K3MoO(SH)S3 (Pmn2_1, no. 31) | r2SCAN+rVV10 | electron mass (along b): 1.7 m_e | electron mass (along c): 3.3 m_e | electron mass (along a): 5.3 m_e
TaW (Imma) | DFT (r2SCAN) | plasma energy (a): 7.2 eV | plasma energy (b): 7.0 eV | plasma energy (c): 5.7 eV
Cs2Pt3O8 (C2/m, no. 12) | DFT (r2SCAN) | rms displacement along one axis at 0 K (Cs): 0.046 Å | rms displacement along one axis at 0 K (Pt): 0.028 Å | rms displacement along one axis at 0 K (O): 0.055 Å
Ca4SnTe5 (P4/nmm) | r2SCAN+rVV10 | shear modulus: 27 GPa | Young's modulus: 68 GPa
MgNi7 (Fm-3m, no. 225) | DFT (r2SCAN) | magnetisation: 0.54 T | spin polarisation at Fermi level: -64 %
Ga2PAs (Pca2_1, no. 29) | PET-OMat-S (machine-learned potential) | volume: 20.5 Å³/atom
SrPd2Bi (Pna2_1, no. 33) | DFT (r2SCAN) | states at the Fermi level per eV per atom of its element (Sr 4d): 0.17 | states at the Fermi level per eV per atom of its element (Pd 4d): 0.18 | states at the Fermi level per eV per atom of its element (Bi 6s): 0.022 | states at the Fermi level per eV per atom of its element (Bi 6p): 0.38
VCr (Pm-3m, no. 221) | DFT (r2SCAN) | site moments (V): -0.96 μB | site moments (Cr): 1.69 μB
non-crystalline (La2O3)0.361(HfO2)0.639 | r2SCAN+rVV10 (remark: a learned potential made the glass; this method failed its lab check; its conductivities tend to be low) | Allen-Feldman thermal conductivity (100 K): 0.397 W/(m K) | Allen-Feldman thermal conductivity (150 K): 0.526 W/(m K) | Allen-Feldman thermal conductivity (200 K): 0.616 W/(m K) | Allen-Feldman thermal conductivity (250 K): 0.678 W/(m K) | Allen-Feldman thermal conductivity (400 K): 0.771 W/(m K) | Allen-Feldman thermal conductivity (500 K): 0.798 W/(m K)
Cs2PtF6 (Fm-3m, no. 225) | PBE0@PBE | computed band gap: 5.65 eV
hexagonal close-packed Tc | r2SCANh | Debye temperature: 467 K [lab value: Debye temperature 411 K (A3)]
SrAg6O4 (Pnna), at 300 K | DFT (r2SCAN) | cubic forces at classical thermal displacements percent of harmonic: 25 | four phonon percent of heat carrying phonons scattering: 24 | tunnelling percent of conductivity: 48
Er2SiBr2 (P-3m1), temperature: 300, mass of: Si, mass: 72.6 | Boltzmann equation in r2SCAN+rVV10, with Si's mass set to 72.6 (remark: without scattering by electrons) | lattice thermal conductivity along b at 300 K by the Boltzmann equation in r2SCAN, with one element's mass changed: 8.15 W/(m K) | lattice thermal conductivity along c at 300 K by the Boltzmann equation in r2SCAN, with one element's mass changed: 0.82 W/(m K)
TaWN (P4/nmm), (100) surface, 4.6 Å film | HSE12s | work function: 4.19 eV
Ba2ZnGa4Al3 (P-4m2, no. 115) | DFT (r2SCAN) | phonon energy below which half of the resistivity at 77 K lies: 11 meV
Bi3ScS6 (R-3, no. 148), (11-20)-oriented surface, top layer Bi, then S | r2SCAN+rVV10 | outer atoms move out from slab middle (Bi): -0.25 Å
Rb2Tl2Te2S (C2/m, no. 12) | r2SCAN+rVV10 | volume: 38.2 Å³/atom
InGa3BP5 (R3m, no. 160), (11-20)-oriented surface, 3.8 Å thick layer | DFT (r2SCAN) | surface energy: 0.48 J/m2
Cs2AcPu3O12 (C2/m, no. 12) | DFT (r2SCAN) | cohesive energy: 5.45 eV/atom | density: 7.40 g/cm³ | formation energy with spin-orbit coupling: -2.827 eV/atom
MgHf4Zr5 (P4/mmm, no. 123) | DFT (r2SCAN) | interband ε2 (3 eV): 13 | interband ε2 (5 eV): 8.6
TaW2Al5 (P4/mmm, no. 123) | HSE12s | computed band gap: 0.00 eV
Nb2W3Mo2 (C2/m, no. 12) | DFT (r2SCAN) | resistivity times mean free path along worst axis: 10.2 ×10⁻¹⁶ Ω m²
Cd7ZnTe8 (F-43m, no. 216), indium incorporated on the cadmium sublattice (InCd), 4a site, fractional coordinates 0, 0, 0, growth limit where the defect forms most readily | r2SCAN+rVV10 with HSE06 band edges (remark: further charges may be stable) | formation energy with Fermi level at valence band top (charge +1): -0.84 eV | formation energy with Fermi level at valence band top (charge 0): 0.75 eV | formation energy with Fermi level at valence band top (charge -1): 2.61 eV
PbCd2F6 (C2/m, no. 12) | r2SCAN shifted to the HSE06 gap | refractive index at long wavelengths: 1.59 | electronic permittivity: 2.53 | refractive index at 589 nm: 1.61 | birefringence at long wavelengths: 0.015 | birefringence at 589 nm: 0.017 | Abbe number: 41